Task: estimate the SevenNet-0 (machine-learned potential) result for Ca2HfZrO6 (Fm-3m).
Answer: unit cell volume 564.9 Å³ and number of formula units Z 4

Task: estimate the r2SCAN+rVV10 result for rhombohedral CrCl3 (R-3).
Answer: cell volume (hexagonal axes) 530.2 Å³, number of formula units Z 6 and volume per atom 22.09 Å³

Task: estimate the r2SCAN result for Mn4SnSb3 (P63/mmc).
Answer: volume of the unit cell 342.1 Å³, number of atoms in the cell 16 and volume per atom 21.38 Å³

Q: What does PBEsol give for Ag2 Be1 S4 Sn1 (I-42m, No. 121)?
A: The unit cell volume is 328.0 Å³ and the number of formula units Z is 2.

Q: What does vdW-DF3-opt1 give for Rb2YGaBr6 (R-3)?
A: The cell volume V (hexagonal axes) is 1046 Å³, the number of formula units Z is 3 and the volume per atom is 34.85 Å³.

Q: What does r2SCAN+rVV10 give for Li1 S2 V1 (C2/m, No. 12)?
A: The unit cell volume (16 atoms) is 249.0 Å³.

Task: estimate the SevenNet-l3i5 (machine-learned potential) result for Sc3Hf2AlRh6 (Immm) (remark: doubtful: it relaxed to a cell whose proportions differ from the given one's by over 8%).
Answer: cell volume V 398.2 Å³, number of atoms in the cell 24 and volume per atom 16.59 Å³

Task: estimate the r2SCAN result for Hg3 Pt1 Sr6 (Immm, No. 71).
Answer: volume of the unit cell (Z = 4) 1376 Å³

Q: What does HSE06 give for S1 Se1 Sr1 Zn1 (R3m, No. 160)?
A: The volume of the unit cell (hexagonal axes) is 275.1 Å³ and the number of formula units Z is 3.

Task: estimate the r2SCAN+rVV10 result for As4 Ca1 Sr5 (Immm, No. 71).
Answer: unit cell volume 698.4 Å³ and number of formula units Z 2

Task: estimate the PBEsol result for Ba4 Mg3 Si4 Sr1 (Pm, No. 6).
Answer: volume of the conventional unit cell (12 atoms) 344.1 Å³ and volume per atom 28.68 Å³

Task: estimate the r2SCAN result for Li5BCH2 (P-6m2, No. 187).
Answer: cell volume V 89.55 Å³ and number of atoms in the cell 9

Q: What does r2SCAN+rVV10 give for Ce1 Cs1 Na1 Se3 (P21/m, No. 11)?
A: The cell volume V (12 atoms) is 399.4 Å³.

Task: estimate the r2SCAN+U result for Cr1 Li2 O3 (C2/m, No. 12).
Answer: cell volume V 200.6 Å³ and number of formula units Z 4

Q: What does r2SCANh give for Ba2 O6 Pb1 Ti1 (Amm2, No. 38)?
A: The cell volume V is 288.6 Å³, the number of formula units Z is 2 and the volume per atom is 14.43 Å³.

Q: What does PET-MAD-S 1.6 (machine-learned potential) give for Cu2 Ge1 Hg1 S1 Se3 (Cm, No. 8)?
A: The unit cell volume is 358.3 Å³ and the number of formula units Z is 2.

Q: What does MACE-MPA-0 (machine-learned potential) give for B2 CoAl (Pm-3m, No. 221)?
A: The unit cell volume (Z = 1) is 23.15 Å³ and the volume per atom is 11.58 Å³.

Q: What does r2SCAN+rVV10 give for C1 Ga1 N3 Zn1 (P3m1, No. 156)?
A: The unit cell volume is 69.36 Å³ and the number of formula units Z is 1.

Task: estimate the r2SCAN result for Cu3 Y1 (Pmmn, No. 59).
Answer: volume of the unit cell 132.0 Å³ and number of formula units Z 2

Task: estimate the MACE-MPA-0 (machine-learned potential) result for Cu1 La1 O1 Te1 (P4/nmm, No. 129).
Answer: conventional cell volume (Z = 2) 163.8 Å³ and volume per atom 20.48 Å³

Task: estimate the PET-OMat-S+D3(BJ) (machine-learned potential) result for In2TeSe (Cm).
Answer: cell volume V 517.5 Å³ and number of formula units Z 4

Q: What does PET-OMAD-S (machine-learned potential) give for CsCl (P63/mmc)?
A: The volume of the conventional unit cell (4 atoms) is 163.0 Å³ and the volume per atom is 40.74 Å³.

Q: What does PBEsol give for LaRu2GeSi (I4mm)?
A: The unit cell volume (10 atoms) is 178.2 Å³.

Task: estimate the r2SCAN result for As1 Hf2 Li1 Se3 (P-1, No. 2).
Answer: volume of the conventional unit cell 327.6 Å³ and number of atoms in the cell 14